1. MoBr3 (molybdenum(III) bromide) [#193]: r2SCAN+U+rVV10 magnetic moment 0.00 μB/formula unit
2. Th2SbN2 [#64]: DFT (PBE) magnetic moment 0.00 μB/formula unit
3. Ni2InAlO5 [#4]: r2SCAN+U (remark: the magnetic order is undecided) magnetic moment 1.00 μB/formula unit
4. Li5Si3B12 [#119]: r2SCAN meta-GGA magnetic moment 0.00 μB/formula unit
5. Cs4SnTe4 [#215]: r2SCAN+rVV10 magnetic moment 0.00 μB/formula unit
6. LiC2O4(BF4) [#8]: r2SCAN meta-GGA magnetic moment 0.00 μB/formula unit
7. CaPt2AuGe [P4/nmm]: DFT (PBE) magnetic moment 0.00 μB/formula unit
8. KZn(CO3)F [P-6c2]: r2SCAN+rVV10 magnetic moment 0.00 μB/formula unit
9. Mn2TiO6 [#58]: r2SCAN meta-GGA magnetic moment 0.00 μB/formula unit
10. NaCo12Ni8InGaB6 [F-43m]: r2SCAN meta-GGA magnetic moment 20.32 μB/formula unit
11. ThFeAsN [#129]: r2SCAN meta-GGA magnetic moment 0.00 μB/formula unit
12. NdMgHg [#189]: r2SCAN meta-GGA (remark: 4f moments left out) magnetic moment 0.00 μB/formula unit
13. Nb5Pd4P4 [#87]: DFT (PBE) magnetic moment 0.00 μB/formula unit
14. YFe2SiP [#107]: r2SCAN meta-GGA magnetic moment 0.00 μB/formula unit
15. Y11Rh4In9 [Cmmm]: r2SCAN meta-GGA magnetic moment 0.00 μB/formula unit
16. inverse Heusler Fe2CoSi: DFT (PBEsol) magnetic moment 4.87 μB/formula unit
17. CsSrH3 [#221]: r2SCAN+rVV10 magnetic moment 0.00 μB/formula unit
18. FeB (iron monoboride) [#62]: DFT (PBEsol) magnetic moment 1.11 μB/formula unit
19. Sr2Ni7Cd3O14 [#12]: PBE+U magnetic moment 0.00 μB/formula unit
20. Ta2CoAl3 [#166]: r2SCAN meta-GGA magnetic moment 0.00 μB/formula unit
21. NaCuP [P63/mmc]: r2SCAN+rVV10 (remark: the magnetic order is undecided) magnetic moment 0.2 μB/formula unit
22. MnCo3Al2 [#164]: DFT-LDA (remark: other calculations of this phase find no net moment) magnetic moment 4.09 μB/formula unit
23. Sr2Cr2O5 [#47]: r2SCAN meta-GGA (remark: another spin order may be lower) magnetic moment 6.00 μB/formula unit
24. Y3Fe2Co6Ni [R-3m]: PBEsol+SOC magnetic moment 11.34 μB/formula unit